{"formula": "Na2CoSiO4", "sg": "Pc, #7", "xc": "r²SCAN", "unit cell volume (Z = 2) [Å³]": 200.5}
{"formula": "Ti-Ni-Cu-Al compound TiNiCuAl", "sg": "P-6m2, #187", "xc": "r²SCAN", "unit cell volume [Å³]": 107.6, "number of atoms in the cell": 8}
{"formula": "Ti3CN2", "sg": "Immm, #71", "xc": "BEEF-vdW", "unit cell volume (12 atoms) [Å³]": 117.7}
{"formula": "lanthanum titanium antimonide La3TiSb5", "sg": "P6_3/mcm, #193", "xc": "r2SCAN+rVV10", "unit cell volume (Z = 2) [Å³]": 498.8}
{"formula": "Ni2SnP", "sg": "Pnma", "xc": "r²SCAN", "unit cell volume (Z = 4) [Å³]": 232.0}
{"formula": "rubidium potassium tantalum oxide RbKTa2O6", "sg": "Amm2, #38", "xc": "MACE-MPA-0 (machine-learned potential)", "unit cell volume [Å³]": 267.9, "number of formula units Z": 2, "volume per atom [Å³]": 13.40}
{"formula": "Cd2STe", "sg": "R3m, #160", "xc": "PET-OMAD-S (machine-learned potential)", "unit cell volume (hexagonal axes) [Å³]": 350.9, "number of formula units Z": 3}
{"formula": "Sc2AsSb", "sg": "P4/mmm", "xc": "PBEsol", "unit cell volume (4 atoms) [Å³]": 88.82}
{"formula": "Ce2YbPdPt2Sn3", "sg": "Amm2, #38", "xc": "r²SCAN", "unit cell volume (18 atoms) [Å³]": 407.3}
{"formula": "Ca-Ir-Ga compound CaIrGa6", "sg": "P4/mmm, #123", "xc": "MACE-MPA-0 (machine-learned potential)", "unit cell volume (Z = 1) [Å³]": 155.8}
{"formula": "VMnIr2", "sg": "P4/mmm", "xc": "r²SCAN", "unit cell volume [Å³]": 55.24, "number of formula units Z": 1, "volume per atom [Å³]": 13.81}
{"formula": "Cu3Mg3(AsO4)4", "sg": "P2_1/c, #14", "xc": "r²SCAN", "unit cell volume [Å³]": 623.5, "number of formula units Z": 2}
{"formula": "2H-WSe2", "sg": "P63/mmc", "xc": "GFN1-xTB (tight binding)", "unit cell volume (Z = 2) [Å³]": 113.1}
{"formula": "BaZn3(BO3)2F2", "sg": "P-3, #147", "xc": "r²SCAN", "unit cell volume (14 atoms) [Å³]": 159.3, "volume per atom [Å³]": 11.38}
{"formula": "Cs2HgPdF6", "sg": "Fm-3m", "xc": "r²SCAN", "unit cell volume [Å³]": 719.6, "number of atoms in the cell": 40}
{"formula": "Mg-Zn-Ga compound MgZn3Ga", "sg": "P2_1/m, #11", "xc": "r²SCAN", "unit cell volume (Z = 2) [Å³]": 167.7}